Calculated properties

Calculations on BInN2 (I-42d) with PBEsol yield a B0 of 229 GPa.
Calculations on hcp yttrium with PW91 yield a lowest zone-center optical phonon frequency (negative if imaginary) of 87.00 cm⁻¹.
With PBEsol, we obtain for Hf₃Mo₂ReGe₃ (Amm2, #38) a ρ of 12.63 g/cc and an electronic density of states at the Fermi level N(EF) of 0.95 per eV per atom.
With PBEsol, we obtain for D019 Ni₃Zr (P6₃/mmc, #194) an average DOS within approximately ±0.2 eV of the Fermi level of 0.269 states/eV per atom.